First-principles data

At the r2SCAN+D3(BJ) level, TaMo3S4Se4 in Pm shows a cell volume (12 atoms) of 234.3 Å³.
At the HSE06+D3(BJ) level, C2H6Cl5TaTe in Cmc2_1 shows a cell volume (Z = 4) of 1035 Å³ and a volume per atom of 17.24 Å³.
According to DFT (PBEsol), Sr2HfMnO6 in P4/mmm (remark: not the ground state) has a cell volume (Z = 1) of 124.0 Å³ and a volume per atom of 12.40 Å³.
At the r2SCAN meta-GGA level, Hf12Re5Os4Ag5 in P4/mmm shows a cell volume (Z = 1) of 461.2 Å³.
At the r2SCAN meta-GGA level, Cu2CdGeSe2Te2 in C2 shows a cell volume (16 atoms) of 412.7 Å³.
At the SevenNet-0 (machine-learned potential) level, Sc3NbO in Pm-3m shows a cell volume (5 atoms) of 89.19 Å³.
At the r2SCAN meta-GGA level, CsKLiSb in R3m (remark: doubtful: two programs disagree under PBEsol) shows a cell volume (hexagonal axes) of 501.1 Å³ and a number of atoms in the cell of 12.
According to r2SCAN+rVV10, Hg2GeTe4 in I-42m has a cell volume of 476.1 Å³ and a number of atoms in the cell of 14.
According to r2SCAN meta-GGA, RbLi7Ge8 in P6_3mc has a cell volume of 1341 Å³ and a number of formula units Z of 4.
At the r2SCAN meta-GGA level, HfZrTi2O8 in P422 shows a cell volume of 125.3 Å³, a number of formula units Z of 1 and a volume per atom of 10.44 Å³.
At the DFT (PBE) level, pyrite-type CuSe2 shows a cell volume (12 atoms) of 235.0 Å³ and a volume per atom of 19.58 Å³.
At the MACE-MPA-0 (machine-learned potential) level, LaY3O8 in Cm shows a cell volume of 331.8 Å³ and a number of atoms in the cell of 24.
According to HSE06 hybrid DFT, LaTiPt2Ga in I-4m2 has a cell volume of 199.1 Å³, a number of atoms in the cell of 10 and a volume per atom of 19.91 Å³.
At the r2SCAN+D3(BJ)-ATM level, zinc-blende MgSe in F-43m shows a cell volume of 207.6 Å³, a number of atoms in the cell of 8 and a volume per atom of 25.96 Å³.
According to r2SCAN meta-GGA, CaY4Se5 in I4/m has a cell volume (Z = 2) of 483.0 Å³.
At the HSE06 hybrid DFT level, Ta2WMoCo8 in P3m1 (remark: doubtful) shows a cell volume of 156.3 Å³, a number of atoms in the cell of 12 and a volume per atom of 13.03 Å³.
At the r2SCAN+rVV10 level, WVRe2Te8 in Imm2 shows a cell volume (Z = 2) of 615.7 Å³.
According to revTPSS, Mg2GeSe4 in Pnma has a cell volume (Z = 4) of 673.4 Å³ and a volume per atom of 24.05 Å³.
According to r2SCAN+U, LuBiGa2Mo2O12 in Pc has a cell volume (Z = 2) of 415.8 Å³ and a volume per atom of 11.55 Å³.
According to r2SCAN+rVV10, Ge4S5 in P-3m1 has a cell volume of 175.8 Å³ and a number of formula units Z of 1.
At the revTPSS level, Au3Sn in P6_3/mmc (remark: doubtful: it relaxed to a cell whose proportions differ from the given one's by over 8%) shows a cell volume (8 atoms) of 148.2 Å³ and a volume per atom of 18.53 Å³.
At the DFT (PBEsol) level, Mn2FeGa in P4/mmm shows a cell volume of 46.38 Å³ and a number of atoms in the cell of 4.
At the MACE-MPA-0 (machine-learned potential) level, TaMoIr4Co2 in Pm shows a cell volume of 111.7 Å³, a number of atoms in the cell of 8 and a volume per atom of 13.96 Å³.
At the PET-OMat-S+D3(BJ) (machine-learned potential) level, Be2Cd3SSe4 in I-4m2 shows a cell volume of 452.2 Å³, a number of atoms in the cell of 20 and a volume per atom of 22.61 Å³.
According to DFT (PBE), cubic HfO2 in Fm-3m has a cell volume (Z = 4) of 132.3 Å³.
At the r2SCAN+U level, LiFeSiO4 in Pc shows a cell volume of 166.0 Å³ and a number of formula units Z of 2.
At the MACE-MPA-0 (machine-learned potential) level, CuGeSbSe in R3m shows a cell volume (hexagonal axes) of 303.4 Å³ and a number of atoms in the cell of 12.
According to r2SCAN meta-GGA, Mg2Si2PAs3 in C2 has a cell volume of 363.5 Å³ and a number of atoms in the cell of 16.
According to r2SCAN+rVV10, K3Li2Be6F17 in R3 has a cell volume (hexagonal axes) of 992.9 Å³ and a number of formula units Z of 3.
At the r2SCAN+rVV10 level, Ca5Se2I6 in C2/m shows a cell volume of 967.3 Å³ and a number of formula units Z of 2.
At the MACE-MPA-0 (machine-learned potential) level, MgNi6As2P2 in Amm2 shows a cell volume (22 atoms) of 279.2 Å³.
At the r2SCAN meta-GGA level, GdSc15O24 in P1 shows a cell volume of 494.4 Å³, a number of atoms in the cell of 40 and a volume per atom of 12.36 Å³.